| Compound | Space group | Functional | Result |
|---|---|---|---|
| NiPdRb₂H₆ | No. 164 | DFT (r2SCAN) | unit cell volume (10 atoms) 150.0 Å³ |
| SrAsH | No. 160 | DFT (r2SCAN) | unit cell volume (hexagonal axes) 201.3 Å³; number of formula units Z 3 |
| HgLaSbS | No. 166 | PET-OMat-S+D3(BJ) (machine-learned potential) | unit cell volume (hexagonal axes, 24 atoms) 673.7 Å³; volume per atom 28.07 Å³ |
| SnSi₄ | No. 166 | DFT (PBE) | unit cell volume (hexagonal axes, 30 atoms) 697.1 Å³ |
| In₃Pt₂Mg | No. 160 | DFT (PBE) | unit cell volume (hexagonal axes, 18 atoms) 398.9 Å³ |
| HgAgH₃ | No. 221 | DFT (PBEsol) | unit cell volume 56.88 Å³; number of atoms in the cell 5; volume per atom 11.38 Å³ |
| CuScSi | No. 189 | PET-OMAD-S (machine-learned potential) | unit cell volume (Z = 3) 135.7 Å³ |
| Mn₃SrO₄ | No. 11 | r2SCAN+U | unit cell volume 243.4 Å³; number of atoms in the cell 16 |
| TaMo2Si2C5 | P3m1 | DFT (r2SCAN) | unit cell volume (Z = 1) 120.6 Å³ |
| ZrGeO4 | I-4m2 | SevenNet-l3i5+D3(BJ) (machine-learned potential) | unit cell volume (Z = 2) 153.7 Å³ |
| TaCo2Ni | P4/mmm | r2SCAN-L | unit cell volume (4 atoms) 48.02 Å³ |
| AlP | No. 205 | r2SCAN+D3(BJ) | unit cell volume (16 atoms) 297.3 Å³ |
| Be2HgZnTe4 | Pmm2 | PET-OMAD-S (machine-learned potential) | unit cell volume 210.5 Å³; number of formula units Z 1 |
| PtLaH₃ | No. 63 | r2SCAN+rVV10 | unit cell volume (20 atoms) 236.0 Å³ |
| Zn₂Mg₂STe₃ | No. 8 | DFT (PBEsol) | unit cell volume 445.0 Å³; number of formula units Z 2; volume per atom 27.81 Å³ |
| Zr₂InSiN₅ | No. 14 | DFT (r2SCAN) | unit cell volume 441.4 Å³; number of formula units Z 4 |